Task: estimate the r2SCAN result for LiSr2AlAs2Se (P2/m).
Answer: electronic permittivity by r2SCAN 6.73